DFT results

Crystal & Method & Spin moment of ruthenium [μB] \\
\hline
CsCl-type RuGa & BLYP & 0.00 \\